Crystal, Symmetry, Functional, Conventional cell volume (Z = 2) [Å³]
orthorhombic aluminum tantalate (AlTaO₄), Cmmm, PET-OMAD-S (machine-learned potential), 123.9